HSE12s run on Hf3RhCo2Al3 (space group P-62m, hexagonal) finished: density of states within about 0.2 eV of the Fermi level = 0.329 states/eV per atom
r2SCAN+rVV10 run on SrNi4P2 (space group Cmmm, orthorhombic) finished: density of states within about 0.2 eV of the Fermi level = 0.805 states/eV per atom
r²SCAN run on Pt2SSeTe2 (space group R3m, rhombohedral) finished: density of states within about 0.2 eV of the Fermi level = 0.417 states/eV per atom
r2SCAN+D4 run on Sr2CuZnO4 (space group P4/mmm), +1% biaxial strain in the (001) plane finished: density of states within about 0.2 eV of the Fermi level = 0.088 states/eV per atom, energy relative to the unstrained cell = 2.099 meV/atom, mean in-plane stress, positive in tension = 2.099 GPa
HSE run on TaCu (space group Pm-3m) finished: density of states within about 0.2 eV of the Fermi level = 0.232 states/eV per atom, mean Fermi velocity = 4.442 10⁵ m/s
mBEEF run on InSb2Se, 2D sheet, parallel-stacked bilayer, Sb on top of Se finished: density of states within about 0.2 eV of the Fermi level = 0.422 states/eV per atom
HSE run on WCu2Ag (space group P4/mmm, tetragonal) finished: density of states within about 0.2 eV of the Fermi level = 0.316 states/eV per atom, mean Fermi velocity = 6.370 10⁵ m/s, shear modulus (Hill average) = 52.27 GPa, Young's modulus (Hill average) = 141.0 GPa, elastic constant C11 = 310.2 GPa, elastic constant C12 = 85.86 GPa
TM run on CoRh7 (space group Fm-3m) (remark: not the ground state) finished: density of states within about 0.2 eV of the Fermi level = 1.194 states/eV per atom, spin polarisation near the Fermi level = -1.19 %, largest spin moment on one atom = 2.092 μB